Calculated properties

ordered SnS0.5Se0.5 in Cm, No. 8 was studied in PBE0 (remark: doubtful: the cell's symmetry or starting geometry may have kept it from a lower structure), where its unit-cell volume equals 208.0 Å³, its number of atoms in the cell equals 8 and its volume per atom equals 26.01 Å³.
Within PET-OMAD-S (machine-learned potential), InGa2N3 in P3m1 is found to have a unit cell volume of 76.36 Å³ and a number of atoms in the cell of 6.